Calculations on Al7 Au1 La2 (space group P-4m2) with r²SCAN yield a width of hyperbolic range of 0.00 eV and a mean interband ε2 from 800 to 2500 nm of 49.
With GGA-PBEsol, we obtain for ordered Ga0.5Al0.5P0.25Sb0.5As0.25 (space group C2) (remark: doubtful) a mean electronic relative permittivity of 12.91 and a long-wavelength refractive index (mean over directions) of 3.593.
Calculations on FeInF5 (space group Immm) with r2SCAN+U yield an electron density of states mass of 0.51 m_e, an effective density of conduction states at 300 K of 9.2e+18 per cm³, a distance to the next conduction band of its spin of 1.35 eV, a hole density of states mass of 39 m_e, an effective density of valence states at 300 K of 6.1e+21 per cm³ and a distance to the next valence band of its spin of 1.48 eV.
Calculations on ordered Sr0.75Ca0.25S (space group Cmmm) with r2SCAN+rVV10 yield a hole mass (along c) of 0.89 m_e, a hole mass (along a) of 0.91 m_e and a hole mass (along b) of 0.92 m_e.